Computed values

With r²SCAN with HSE06 band edges, we obtain for Si on Zn's site in wurtzite ZnO (P63mc) (remark: further charges may be stable) a double donor level (2+/+) above E_v of 2.40 eV, a double donor level (2+/+) below E_c of 0.13 eV and a donor level (+/0) below E_c of 0.03 eV.

With PBE0, we obtain for a Ba-for-Hf substitution paired with a Sr-for-Hf substitution in m-HfO2 (remark: the host may rearrange around Ba_Hf–Sr_Hf(0)) a transition level (0/2-) above E_v of 2.06 eV.

Calculations on a Cl-for-Se substitution in GeAsSe (Pnna) with HSE yield a donor level (+/0) above E_v of 1.58 eV, a donor level (+/0) below E_c of 0.72 eV, an acceptor level (0/-) above E_v of 1.59 eV and an acceptor level (0/-) below E_c of 0.71 eV.

Calculations on a Ti interstitial in m-ZrO2 with r²SCAN with HSE06 band edges yield a donor level (+/0) above E_v of 4.45 eV, a donor level (+/0) below E_c of 0.76 eV, an acceptor level (0/-) above E_v of 4.63 eV, an acceptor level (0/-) below E_c of 0.58 eV, a double acceptor level (-/2-) above E_v of 4.96 eV and a double acceptor level (-/2-) below E_c of 0.24 eV.

Calculations on a F-for-O substitution in CaZn3O4 (Cm) (2a site at (0.57, 0, 0.25)) with r²SCAN with HSE06 band edges yield a donor level (+/0) above E_v of 2.98 eV and a donor level (+/0) below E_c of 0.04 eV.

Calculations on a missing S atom in CaLaGa3S7 (P21) (2a site at (0.19, 0.0, 0.11)) with r²SCAN with HSE06 band edges (remark: further charges may be stable) yield a transition level (2+/0) above E_v of 1.40 eV and a transition level (2+/0) below E_c of 1.93 eV.

With r²SCAN, we obtain for a Mg-for-Ga substitution paired with interstitial Ga in beta-Ga2O3 a transition level (2+/0) above E_v of 3.25 eV.

Calculations on a missing S atom in chalcopyrite AgGaS2 with HSE yield a transition level (2+/0) above E_v of 0.86 eV, a transition level (2+/0) below E_c of 1.39 eV, an acceptor level (0/-) above E_v of 1.82 eV and an acceptor level (0/-) below E_c of 0.43 eV.

With HSE, we obtain for a missing F atom in θ-AlF3 (Wyckoff position 8j (0.12, 0.12, 0.09)) (remark: further charges may be stable) a transition level (+/-) above E_v of 7.59 eV and a transition level (+/-) below E_c of 2.43 eV.

With HSE, we obtain for Al on Sc's site next to a vacancy of O in cubic Sc2O3 (Ia-3) a double donor level (2+/+) above E_v of 3.79 eV, a double donor level (2+/+) below E_c of 1.90 eV, a donor level (+/0) above E_v of 4.40 eV, a donor level (+/0) below E_c of 1.30 eV, an acceptor level (0/-) above E_v of 5.47 eV and an acceptor level (0/-) below E_c of 0.23 eV.

With r²SCAN, we obtain for a Ga-for-Al substitution paired with a N-for-O substitution in sapphire (Al2O3) a triple donor level (3+/2+) above E_v of -0.07 eV, a double donor level (2+/+) above E_v of 0.14 eV, a donor level (+/0) above E_v of 0.58 eV and an acceptor level (0/-) above E_v of 2.01 eV.

With HSE, we obtain for a Mg-for-Al substitution in Cs3Al2Sb3 (P21/m) (remark: further charges may be stable) a donor level (+/0) above E_v of 0.10 eV, a donor level (+/0) below E_c of 1.16 eV, an acceptor level (0/-) above E_v of 0.20 eV and an acceptor level (0/-) below E_c of 1.06 eV.

Calculations on a F-for-O substitution in paratellurite (TeO2) with HSE yield a transition level (+/-) above E_v of 2.83 eV and a transition level (+/-) below E_c of 1.33 eV.

Calculations on a Fe-for-Li substitution in Li4GeO4 (Cmcm) (8g site at (0.15, 0.27, 0.25)) with r²SCAN with HSE06 band edges yield a double acceptor level (-/2-) above E_v of 5.94 eV.

Calculations on a F-for-O substitution in α-V2O5 (Pmmn) (at (0.25, 0.1, 0.49) on a 4e lattice site) with r²SCAN+rVV10 with HSE06 band edges yield a donor level (+/0) above E_v of 2.43 eV and a donor level (+/0) below E_c of 0.83 eV.

Calculations on Se on Bi's site in Bi2Se2S (Pnma) (site 4c at 0.34 0.25 0.96) with r²SCAN+rVV10 with HSE06 band edges yield a transition level (+/-) above E_v of 0.90 eV and a transition level (+/-) below E_c of 0.63 eV.